formula & method & remark & phononic thermal conductivity k$_{ph}$ at 300 K [W/m-K] \\
\hline
amorphous Co86Hf14 & DFT (r2SCAN) & a learned potential made the glass; this method failed its lab check & 0.68 \\
amorphous Fe-B-Ta alloy (26 at.% B and 10 at.% Ta, balance Fe) & DFT (r2SCAN) & a learned potential made the glass; this method failed its lab check & 0.70 \\
amorphous Co-B-Zr alloy (22 at.% B and 5 at.% Zr, balance Co) & DFT (r2SCAN) & a learned potential made the glass; this method failed its lab check & 0.89 \\
amorphous Co72B28 & DFT (r2SCAN) & a learned potential made the glass; this method failed its lab check & 0.89 \\
amorphous Fe-Hf-C alloy (8 at.% Hf and 6 at.% C, balance Fe) & DFT (r2SCAN) & a learned potential made the glass; this method failed its lab check & 0.73 \\
amorphous Co-P-Zr-B alloy (25 at.% P, 15 at.% Zr and 5 at.% B, balance Co) & DFT (r2SCAN) & a learned potential made the glass; this method failed its lab check & 0.68 \\